Simulation summary

compound; space group; case; method; result; observed
VIr3; Pm-3m; -; PBEsol; "lowest zone-centre optic mode frequency (negative when imaginary) 123.7 cm^-1; orientation-averaged linear thermal expansion coefficient αL(300 K) 6.594 ppm/K; Grüneisen parameter at room temperature 2.427; constant-pressure heat capacity at room temperature 97.40 J/(mol K); entropy S at T = 298.15 K 130.48 J/(mol K)"; -
D022 TiAl3; I4/mmm; -; PET-OMAD-S (machine-learned potential); "lowest zone-centre optic mode frequency (negative when imaginary) 200.6 cm^-1; orientation-averaged linear thermal expansion coefficient αL(300 K) 13.30 ppm/K; α⊥c(300 K) 12.21 ppm/K; c-axis coefficient of thermal expansion (CTE) at room temperature 15.47 ppm/K; Grüneisen parameter at room temperature 1.704; constant-pressure heat capacity at room temperature 89.96 J/(mol K)"; linear thermal expansion coefficient 10.65 10⁻⁶/K (293 to 1143 K), linear thermal expansion coefficient 13.5 10⁻⁶/K, heat capacity 98.38 J/(mol K) (298 K)
Ti6PdIn; Pm-3; -; r²SCAN; "lowest zone-centre optic mode frequency (negative when imaginary) 120.6 cm^-1; orientation-averaged linear thermal expansion coefficient αL(300 K) 9.939 ppm/K; Grüneisen parameter at room temperature 1.625; constant-pressure heat capacity at room temperature 195.92 J/(mol K); entropy S at T = 298.15 K 253.92 J/(mol K)"; -
SrNbNO2; P4mm; -; PBEsol; "lowest zone-centre optic mode frequency (negative when imaginary) 128.5 cm^-1; Grüneisen parameter at room temperature -0.128; constant-pressure heat capacity at room temperature 99.45 J/(mol K); entropy S at T = 298.15 K 114.90 J/(mol K)"; -
BaZrN2; P4/nmm; -; r²SCAN; "lowest zone-centre optic mode frequency (negative when imaginary) 78.28 cm^-1; orientation-averaged linear thermal expansion coefficient αL(300 K) 7.426 ppm/K; Grüneisen parameter at room temperature 1.269; constant-pressure heat capacity at room temperature 82.64 J/(mol K); entropy S at T = 298.15 K 102.12 J/(mol K)"; -
Cu3In; Pm-3m; -; r²SCAN; "lowest zone-centre optic mode frequency (negative when imaginary) 110.5 cm^-1; orientation-averaged linear thermal expansion coefficient αL(300 K) 18.64 ppm/K; Grüneisen parameter at room temperature 2.502; constant-pressure heat capacity at room temperature 100.88 J/(mol K); entropy S at T = 298.15 K 152.92 J/(mol K)"; -
Sr2CaTe3; P-3m1; -; PET-OMAD-S (machine-learned potential); "lowest zone-centre optic mode frequency (negative when imaginary) 65.66 cm^-1; orientation-averaged linear thermal expansion coefficient αL(300 K) 15.27 ppm/K; α⊥c(300 K) 19.45 ppm/K; c-axis coefficient of thermal expansion (CTE) at room temperature 6.900 ppm/K; Grüneisen parameter at room temperature 1.406; constant-pressure heat capacity at room temperature 148.98 J/(mol K)"; -
chalcopyrite MgSnP2; -; -; PBEsol; "lowest zone-centre optic mode frequency (negative when imaginary) 79.86 cm^-1; orientation-averaged linear thermal expansion coefficient αL(300 K) 3.247 ppm/K; Grüneisen parameter at room temperature 0.398; constant-pressure heat capacity at room temperature 88.92 J/(mol K); entropy S at T = 298.15 K 115.72 J/(mol K)"; -
ordered Ge0.5Sn0.5O2; Cmmm; -; r²SCAN; "lowest zone-centre optic mode frequency (negative when imaginary) 133.1 cm^-1; orientation-averaged linear thermal expansion coefficient αL(300 K) 4.068 ppm/K; Grüneisen parameter at room temperature 0.998; constant-pressure heat capacity at room temperature 53.64 J/(mol K); entropy S at T = 298.15 K 47.61 J/(mol K)"; -
pyrite-type SiO2; -; -; PET-OMAD-S (machine-learned potential); "lowest zone-centre optic mode frequency (negative when imaginary) 324.4 cm^-1; orientation-averaged linear thermal expansion coefficient αL(300 K) 5.060 ppm/K; Grüneisen parameter at room temperature 1.534; constant-pressure heat capacity at room temperature 43.89 J/(mol K); entropy S at T = 298.15 K 25.845 J/(mol K)"; "SiO2 (amorphous, fused quartz fiber): linear thermal expansion coefficient 0.5 10⁻⁶/K; SiO2 (low quartz (α), P3121): heat capacity 44.39 J/(mol K) (298 K); SiO2 (quartz, P3121): Grüneisen parameter 0.66, standard entropy 41.84 J/(mol K) (298.15 K)"
MoAs2; C2/m; at 20 gigapascals; PET-OMAD-S (machine-learned potential); "lowest zone-centre optic mode frequency (negative when imaginary) 161.8 cm^-1; orientation-averaged linear thermal expansion coefficient αL(300 K) 5.638 ppm/K; Grüneisen parameter at room temperature 1.612; constant-pressure heat capacity at room temperature 67.89 J/(mol K); entropy S at T = 298.15 K 76.23 J/(mol K)"; -
AlIn2N3; Imm2; -; r²SCAN; "lowest zone-centre optic mode frequency (negative when imaginary) 111.5 cm^-1; orientation-averaged linear thermal expansion coefficient αL(300 K) 3.569 ppm/K; Grüneisen parameter at room temperature 0.786; constant-pressure heat capacity at room temperature 108.54 J/(mol K); entropy S at T = 298.15 K 108.66 J/(mol K)"; -